{"formula": "BaMgPtGe2", "sg": "I-4m2", "xc": "r2SCAN", "field gradient Vzz (Ba) [×10²¹ V/m²]": 0.61, "field gradient's asymmetry (Ba)": 0.00, "quadrupole coupling size (Ba) [MHz]": 3.46, "highest NQR line (Ba) [MHz]": 1.73, "field gradient Vzz (Mg) [×10²¹ V/m²]": -0.12, "field gradient's asymmetry (Mg)": 0.00}
{"formula": "HfTi3Nb", "sg": "P-1", "xc": "r2SCAN", "field gradient Vzz (Hf) [×10²¹ V/m²]": 7.77, "field gradient's asymmetry (Hf)": 0.42, "quadrupole coupling size (Hf) [MHz]": 633, "highest NQR line (Hf) [MHz]": 133, "field gradient Vzz (Nb) [×10²¹ V/m²]": -4.07, "field gradient's asymmetry (Nb)": 0.60}
{"formula": "LiCmP₄O₁₂", "sg": "C2/c", "xc": "r2SCAN", "mean Bader charge (Li) [e]": 0.91, "mean Bader charge (Cm) [e]": 2.34, "mean Bader charge (P) [e]": 3.88, "mean Bader charge (O) [e]": -1.57}
{"formula": "Na₂AgCeBr₆", "sg": "C2", "xc": "r²SCAN+U", "formation energy [eV per atom]": -1.69}
{"formula": "Sc₆GeC₂S₃", "sg": "C2/m", "xc": "r2SCAN", "absorption of a small sphere in water (400 to 700 nm) [μm²/μm³]": 13, "absorption of a small sphere in water (700 to 1350 nm) [μm²/μm³]": 4.9}
{"formula": "zinc-blende GaP", "case": "sulfur–oxygen defect pair (SP–OP)", "xc": "HSE06", "remark": "the host may rearrange around O_P–S_P(0)", "binding energy (positive if they attract) (O_P(-1) + S_P(+1) → O_P–S_P(0)) [eV]": 0.98}
{"formula": "Pd6In2Te", "sg": "P-62m", "xc": "r2SCAN", "calculated band gap with spin-orbit coupling [eV]": 0.00}
{"formula": "CuAl₂O₄", "sg": "I4₁/amd", "case": "T/K = 600", "xc": "r2SCAN", "lattice thermal conductivity [W/(m K)]": 3.5, "isotopically pure lattice thermal conductivity [W/(m K)]": 3.5, "lattice thermal conductivity in 100 nm grains [W/(m K)]": 3.2, "lattice thermal diffusivity [mm²/s]": 0.86, "isochoric heat capacity [MJ/(m³ K)]": 4.01, "heat capacity weighted anharmonic linewidth percent of frequency": 5.7}
{"formula": "La₂GeI₂", "sg": "R-3m", "case": "vanadium-on-lanthanum substitution, in the growth regime where the defect forms most readily", "xc": "r²SCAN+rVV10 with HSE06 band edges", "remark": "further charges may be stable", "formation energy with Fermi level at valence band top (charge +2) [eV]": 1.80, "formation energy with Fermi level at valence band top (charge +1) [eV]": 2.00, "formation energy with Fermi level at valence band top (charge 0) [eV]": 2.35, "formation energy with Fermi level at valence band top (charge -1) [eV]": 2.80}
{"formula": "CaO₃", "sg": "Aea2", "xc": "r2SCAN", "elastic constant (C44) [GPa]": 26.4, "elastic constant (C55) [GPa]": 37.3, "elastic constant (C66) [GPa]": 46.8}
{"formula": "Sc2MgNi2", "sg": "P4/mbm", "xc": "r2SCAN", "states at the Fermi level per eV per atom of its element (Sc 3d)": 1.10, "states at the Fermi level per eV per atom of its element (Ni 3d)": 0.37}
{"formula": "Tl4CrSe4", "sg": "C2/m", "xc": "r²SCAN+rVV10", "magnetic moment [μB per atom]": 0.28}
{"formula": "PbFCl-type NdSF", "case": "holes", "xc": "r²SCAN+SOC", "Seebeck coefficient at 300 K (doping 1e+18 per cm³) [μV/K]": 511, "Seebeck coefficient at 300 K (doping 1e+19 per cm³) [μV/K]": 317, "Seebeck coefficient at 300 K (doping 1e+20 per cm³) [μV/K]": 154, "Seebeck coefficient at 300 K (doping 1e+21 per cm³) [μV/K]": 68}
{"formula": "MnPdPtGa", "sg": "I-4m2", "xc": "r2SCAN", "states at the Fermi level per eV per atom of its element (Mn 3d)": 0.20, "states at the Fermi level per eV per atom of its element (Pd 4d)": 0.18, "states at the Fermi level per eV per atom of its element (Pt 5d)": 0.21, "states at the Fermi level per eV per atom of its element (Ga 4s)": 0.055, "states at the Fermi level per eV per atom of its element (Ga 4p)": 0.32}
{"formula": "Cs₃Pb₂US₆", "sg": "C2/m", "xc": "r²SCAN+rVV10", "magnetisation [T]": 0.032}
{"formula": "rock-salt YP", "case": "(1 1 1) slab, outermost layer a half-occupied layer of Y, subsurface P", "xc": "r2SCAN", "outer atoms move out from slab middle (Y) [Å]": -0.42}